First-principles data

| Compound | Theory | Remark | Result |
|---|---|---|---|
| Fm-3m AgBr(100) on F-43m InSb(100) | r2SCAN+rVV10 with HSE06 band edges | - | barrier height for holes going from AgBr to InSb -1.44 eV; barrier height for electrons going from InSb to AgBr 0.42 eV |
| P-3m1 Ge2Sb2Te5(0001) on I-42m Zr3GeO8(001) | r2SCAN+rVV10 with HSE06 band edges | - | barrier height for holes going from Ge₂Sb₂Te₅ to Zr₃GeO₈ 3.89 eV; barrier height for electrons going from Zr₃GeO₈ to Ge₂Sb₂Te₅ -1.49 eV |
| GaSb (110) on top of Ca₂SiO₄ (100) | r2SCAN+rVV10 with HSE06 band edges | - | barrier height for holes going from GaSb to Ca₂SiO₄ 2.51 eV; barrier height for electrons going from Ca₂SiO₄ to GaSb -2.80 eV |
| Rb₂PtCl₆ (110) on top of Ba₃As₂O₈ (01-12), coincidence cell 2 | r2SCAN+rVV10 with HSE06 band edges | - | barrier height for holes going from Rb₂PtCl₆ to Ba₃As₂O₈ -0.588 eV; barrier height for electrons going from Ba₃As₂O₈ to Rb₂PtCl₆ -3.84 eV |
| TiO₂ (100) (P4₂/mnm) on top of BaO (100) | r2SCAN+rVV10 with HSE06 band edges | - | barrier height for holes going from TiO₂ to BaO -2.34 eV; barrier height for electrons going from BaO to TiO₂ -2.19 eV |
| Pm-3m RbMnF3(111) on P-3m1 Mg3Nb6O11(0001) | r2SCAN+rVV10 with HSE06 band edges | - | barrier height for holes going from RbMnF₃ to Mg₃Nb₆O₁₁ -4.45 eV; barrier height for electrons going from Mg₃Nb₆O₁₁ to RbMnF₃ -0.14 eV |
| MoSe₂ (0001) on top of CaB₂O₄ (001) | r2SCAN+rVV10 with HSE06 band edges | - | barrier height for holes going from MoSe₂ to CaB₂O₄ 2.02 eV; barrier height for electrons going from CaB₂O₄ to MoSe₂ -3.80 eV |
| F-43m GaSb(111)A on R-3m B(10-11) | r2SCAN+rVV10 with HSE06 band edges | - | barrier height for holes going from GaSb to B -0.0379 eV; barrier height for electrons going from B to GaSb -1.48 eV |
| C2/c BiVO4(110) on P-1 Te3SeO8(001) | r2SCAN+rVV10 with HSE06 band edges | - | barrier height for holes going from BiVO₄ to Te₃SeO₈ 0.468 eV; barrier height for electrons going from Te₃SeO₈ to BiVO₄ -0.310 eV |
| RbYS₂ (10-11) on top of Sm₂O₂S (01-11) | r2SCAN+rVV10 with HSE06 band edges | 4f levels left out | barrier height for holes going from RbYS₂ to Sm₂O₂S 0.30 eV; barrier height for electrons going from Sm₂O₂S to RbYS₂ -0.41 eV |
| MoO₃ (100) on top of Cu₃VSe₄ (110) | r2SCAN+rVV10 with HSE06 band edges | - | barrier height for holes going from MoO₃ to Cu₃VSe₄ -2.61 eV; barrier height for electrons going from Cu₃VSe₄ to MoO₃ -1.11 eV |
| P63/mmc WSe2(0001) on F-43m AlSb(111)B | r2SCAN+rVV10 with HSE06 band edges | - | barrier height for holes going from WSe₂ to AlSb -0.812 eV; barrier height for electrons going from AlSb to WSe₂ -0.950 eV |
| SrO₂ (001) on top of tetragonal ZrO₂ (001) | r2SCAN+rVV10 with HSE06 band edges | - | barrier height for holes going from SrO₂ to ZrO₂ 0.37 eV; barrier height for electrons going from ZrO₂ to SrO₂ -0.62 eV |
| SrO (100) on top of Bi₂Se₃O₁₀ (100) | r2SCAN+rVV10 with HSE06 band edges | - | barrier height for holes going from SrO to Bi₂Se₃O₁₀ 1.87 eV; barrier height for electrons going from Bi₂Se₃O₁₀ to SrO 1.95 eV |
| MgO (100) on top of InGaAs₂ (001) [zincblende (100)] | r2SCAN+rVV10 with HSE06 band edges | - | barrier height for holes going from MgO to InGaAs₂ -3.21 eV; barrier height for electrons going from InGaAs₂ to MgO 2.93 eV |
| SrCuAs (10-10) on top of hexagonal MoTe₂ (0001) | r2SCAN+rVV10 with HSE06 band edges | - | barrier height for holes going from SrCuAs to MoTe₂ 1.10 eV; barrier height for electrons going from MoTe₂ to SrCuAs 0.417 eV |
| CaSb₂O₆ (10-11) on top of InSe (0001) (P6₃/mmc) | r2SCAN+rVV10 with HSE06 band edges | - | barrier height for holes going from CaSb₂O₆ to InSe -2.80 eV; barrier height for electrons going from InSe to CaSb₂O₆ 0.89 eV |
| Fm-3m BaO(100) on R-3m KHoS2(10-14), fit 2 | r2SCAN+rVV10 with HSE06 band edges | 4f levels left out | barrier height for holes going from BaO to KHoS₂ -0.104 eV; barrier height for electrons going from KHoS₂ to BaO -0.0574 eV |
| WS₂ (0001) on top of VFeSb (110) | r2SCAN+rVV10 with HSE06 band edges | - | barrier height for holes going from WS₂ to VFeSb 0.00271 eV; barrier height for electrons going from VFeSb to WS₂ 0.0618 eV |
| Na₂Se (111) on top of SrCaSi (001) | r2SCAN+rVV10 with HSE06 band edges | - | barrier height for holes going from Na₂Se to SrCaSi -2.73 eV; barrier height for electrons going from SrCaSi to Na₂Se -0.629 eV |
| WS₂ (0001) on top of BaO₂ (001) | r2SCAN+rVV10 with HSE06 band edges | - | barrier height for holes going from WS₂ to BaO₂ 0.319 eV; barrier height for electrons going from BaO₂ to WS₂ -2.03 eV |
| SrTiO₃ (100) on top of Bi₂TeO₆ (010) | r2SCAN+rVV10 with HSE06 band edges | - | barrier height for holes going from SrTiO₃ to Bi₂TeO₆ 0.284 eV; barrier height for electrons going from Bi₂TeO₆ to SrTiO₃ 0.654 eV |
| GaAs (110) on top of TmN (100) | r2SCAN+rVV10 with HSE06 band edges | 4f levels left out | barrier height for holes going from GaAs to TmN 0.190 eV; barrier height for electrons going from TmN to GaAs 0.561 eV |
| trigonal SiO₂ (10-10) on top of BiGaO₃ (010) | r2SCAN+rVV10 with HSE06 band edges | - | barrier height for holes going from SiO₂ to BiGaO₃ -1.64 eV; barrier height for electrons going from BiGaO₃ to SiO₂ 3.29 eV |